DFT results

According to r2SCAN+U, rhombohedral O8V3Zn2 in R-3m, rhombohedral has a crystal density of 4.84 g/cm3 and an E_compound − E_competing phases of 68 meV atom⁻¹.
According to DFT-r2SCAN, ZrCo3Ge3 in C2/m has a crystal density of 8.49 g/cm3, an E_compound − E_competing phases of 80 meV atom⁻¹, an energy of cohesion of 4.78 eV atom⁻¹ and a total DOS at the Fermi energy of 0.48 per eV per atom.
According to r2SCAN+rVV10, cubic FeTe2 in Pa-3, cubic has a crystal density of 7.28 g/cm3, an E_compound − E_competing phases of 46 meV atom⁻¹, an energy of cohesion of 3.37 eV atom⁻¹ and a total DOS at the Fermi energy of 0.56 per eV per atom. Measurements on FeTe2 (Pnnm) find a cohesive energy of 3.02 eV per atom (atomization enthalpy at 298 K, from formation enthalpy). Measurements on FeTe2 (frohbergite, Pnnm) find a density of 8.094 g/cm³ (X-ray).
At the DFT-r2SCAN level, monoclinic C3Cr6GaLiMg in P2/m, monoclinic shows a crystal density of 5.07 g/cm3, an E_compound − E_competing phases of 116 meV atom⁻¹, an energy of cohesion of 4.11 eV atom⁻¹ and a total DOS at the Fermi energy of 0.49 per eV per atom.
At the r2SCAN+rVV10 level, triclinic Mg2MoSe6Sn in P1, triclinic shows a crystal density of 5.10 g/cm3, an E_compound − E_competing phases of 58 meV atom⁻¹, an energy of cohesion of 3.82 eV atom⁻¹ and a total DOS at the Fermi energy of 0.02 per eV per atom.
According to DFT-r2SCAN, ZrGaSi in Cmcm has a crystal density of 6.00 g/cm3, an energy of cohesion of 5.02 eV atom⁻¹ and a total DOS at the Fermi energy of 0.405 per eV per atom.
According to DFT-r2SCAN, AsGa has a crystal density of 5.28 g/cm3, an E_compound − E_competing phases of -454 meV atom⁻¹ and an energy of cohesion of 3.31 eV atom⁻¹. In the lab, it shows a density of 5.3161 g/cm³ (298 K, given as specific gravity) and a cohesive energy of 155.5 kcal/mol.
At the r2SCAN+D4 level, hexagonal Au2Sb3 in P63/mmc, hexagonal shows a crystal density of 10.50 g/cm3 and a total DOS at the Fermi energy of 0.422 per eV per atom.
At the DFT-r2SCAN level, Ba2Cu2HfTe5 in C2/m shows a crystal density of 6.62 g/cm3, an E_compound − E_competing phases of 45 meV atom⁻¹ and an energy of cohesion of 4.10 eV atom⁻¹.
At the DFT-r2SCAN level, trigonal LaNb7O19 in P321, trigonal (remark: elastically unstable) shows a crystal density of 5.33 g/cm3.
At the r2SCAN+rVV10 level, monoclinic Cs2HgS4Sn in C2/m, monoclinic shows a crystal density of 4.42 g/cm3, an E_compound − E_competing phases of 54 meV atom⁻¹ and an energy of cohesion of 3.14 eV atom⁻¹.
At the DFT-r2SCAN level, orthorhombic LiMnO9P3 in P212121, orthorhombic shows a crystal density of 3.10 g/cm3, an E_compound − E_competing phases of -9 meV atom⁻¹ and an energy of cohesion of 5.27 eV atom⁻¹.
At the r2SCAN+rVV10 level, melt-quenched amorphous In18.8Zn10.8Sn10.4O59.9 (remark: a learned potential made the glass) shows a mass per unit volume of 6.563 g/cm3, a Young modulus of 108.233 GPa, an average cation coordination number of 5.357, a mean bond distance of 2.096 Å and an E_form of -1.728 eV atom⁻¹.
According to DFT-r2SCAN, monoclinic Ba2HfN5Re in C2/m, monoclinic has a crystal density of 7.48 g/cm3, an E_compound − E_competing phases of 101 meV atom⁻¹ and an energy of cohesion of 5.67 eV atom⁻¹.
At the DFT-r2SCAN level, monoclinic Co2NiSe4 in C2/m, monoclinic shows a crystal density of 7.145 g/cm3, a mean nearest-neighbour (NN) spacing of 2.377 Å, a lattice constant a of 12.12 Å, a unit-cell parameter b of 3.536 Å, a lattice parameter c of 6.111 Å and a conventional unit-cell parameter β of 119.0 °.
According to r2SCAN+rVV10, GeSi2P4 in C2/m has a crystal density of 2.82 g/cm3, an E_compound − E_competing phases of 43 meV atom⁻¹ and an energy of cohesion of 4.09 eV atom⁻¹.
At the r2SCAN+rVV10 level, melt-quenched amorphous In16.5Sn15Zn6.9O61.6 (remark: a learned potential made the glass) shows a mass per unit volume of 6.610 g/cm3, a Young modulus of 114.412 GPa, an average cation coordination number of 5.478, a mean bond distance of 2.096 Å and an E_form of -1.747 eV atom⁻¹.
At the DFT-PBEsol level, hexagonal Al6Ga2Mn in P-62m, hexagonal shows a crystal density of 4.253 g/cm3, a mean nearest-neighbour (NN) spacing of 2.531 Å, a lattice constant a of 7.104 Å, a lattice parameter c of 3.183 Å and a mean Ga-site bond distance (CN = 9) of 2.740 Å.
At the r2SCAN+rVV10 level, rhombohedral Ga2HgS2 in R-3m, rhombohedral shows a crystal density of 5.87 g/cm3, an E_compound − E_competing phases of 12 meV atom⁻¹ and an energy of cohesion of 3.20 eV atom⁻¹.
At the DFT-r2SCAN level, orthorhombic HfN3Ti2 in Immm, orthorhombic shows a crystal density of 8.49 g/cm3, an E_compound − E_competing phases of 26 meV atom⁻¹ and a total DOS at the Fermi energy of 0.40 per eV per atom.
According to DFT-r2SCAN, tetragonal Cu2NiS4Sb in I-42m, tetragonal has a crystal density of 4.70 g/cm3.
At the DFT-r2SCAN level, zircon O4ScV shows a crystal density of 3.748 g/cm3, a mean nearest-neighbour (NN) spacing of 1.778 Å, a lattice constant a of 6.798 Å, a lattice parameter c of 6.132 Å and a mean Sc-site bond distance (CN = 8) of 2.251 Å. In experiments on it, the density is 3600 kg/m³ and a = 6.779, c = 6.135 Å (zircon, 300 K, neutron powder diffraction).
According to r2SCAN+rVV10, tetragonal Cl2Se10Zn11 in P-4m2, tetragonal has a crystal density of 5.05 g/cm3, an E_compound − E_competing phases of 7 meV atom⁻¹ and an energy of cohesion of 2.99 eV atom⁻¹.
According to DFT-r2SCAN, hexagonal B2CaRu3 in P6/mmm, hexagonal has a crystal density of 7.66 g/cm3, an E_compound − E_competing phases of 57 meV atom⁻¹, an energy of cohesion of 5.84 eV atom⁻¹ and a total DOS at the Fermi energy of 0.65 per eV per atom.
According to DFT-r2SCAN, tetragonal AgGa4LaMg in P4/mmm, tetragonal has a crystal density of 6.134 g/cm3, a mean nearest-neighbour (NN) spacing of 2.816 Å, a lattice constant a of 4.630 Å, a lattice parameter c of 6.946 Å and a mean Ga-site bond distance (CN = 11) of 3.066 Å.
According to DFT-r2SCAN, monoclinic C4Hf2Ti3 in C2/m, monoclinic has a crystal density of 8.26 g/cm3, an E_compound − E_competing phases of 51 meV atom⁻¹, an energy of cohesion of 7.30 eV atom⁻¹ and a total DOS at the Fermi energy of 0.25 per eV per atom.
According to DFT-r2SCAN, Ti3N in P42/mnm has a crystal density of 4.71 g/cm3, an energy of cohesion of 5.80 eV atom⁻¹ and a total DOS at the Fermi energy of 0.222 per eV per atom.
According to r2SCAN+rVV10, amorphous Ge30As21Se49 (remark: a learned potential made the glass) has a mass per unit volume of 4.509 g/cm3, a Young modulus of 24.487 GPa, an average coordination number of 2.793, a mean bond distance of 2.424 Å and an E_form of -0.107 eV atom⁻¹.
According to DFT-HSE06, tetragonal AgO4ScSn in I-4, tetragonal has a crystal density of 4.354 g/cm3, a mean nearest-neighbour (NN) spacing of 2.016 Å, a lattice constant a of 5.271 Å, a lattice parameter c of 9.211 Å and a mean Sn-site bond distance (CN = 4) of 1.942 Å.
At the DFT-r2SCAN level, orthorhombic B6Cr2V3 in Cmmm, orthorhombic shows a crystal density of 5.82 g/cm3, an E_compound − E_competing phases of 16 meV atom⁻¹, an energy of cohesion of 5.98 eV atom⁻¹ and a total DOS at the Fermi energy of 0.50 per eV per atom.
According to DFT-PBEsol, AgInSO in P2/m has a crystal density of 6.509 g/cm3, a mean nearest-neighbour (NN) spacing of 2.272 Å, a lattice constant a of 5.943 Å, a unit-cell parameter b of 3.510 Å, a lattice parameter c of 6.658 Å and a conventional unit-cell parameter β of 95.82 °.
At the DFT-r2SCAN level, V3Ni9Cu3Zn in P21/m shows a crystal density of 8.75 g/cm3, an E_compound − E_competing phases of 29 meV atom⁻¹, an energy of cohesion of 4.47 eV atom⁻¹ and a total DOS at the Fermi energy of 0.61 per eV per atom.